Formula, Space group, Case, experimental value, Theory, Harmonic phonon heat capacity at 298 K calculated with a machine-learned potential [J/(mol K)]
CaAl2Si2O8, P321, element: Ca, "CaAl2Si2O8 (hexagonal anorthite): heat capacity 207.5 J/(mol K) (296.06 K, sample with 1.76 wt% Fe2O3)", "a learned potential, harmonic, at constant volume, on a structure that the potential relaxed and DFT didn't", 205
TiSiAs, P4/nmm, -, -, "a learned potential, harmonic, at constant volume, on a structure that the potential relaxed and DFT didn't", 66.3
Sc2NiIrH, P4/mmm, element: H, -, "a learned potential, harmonic, at constant volume, on a structure that the potential relaxed and DFT didn't", 99.0
Al(SeO3)Br·6H2O, R3, -, -, "a learned potential, harmonic, at constant volume, on a structure that the potential relaxed and DFT didn't", 302